1. Sc4AuC2S in P-6m2: r2SCAN meta-GGA theoretical VBM–CBM gap 0.00 eV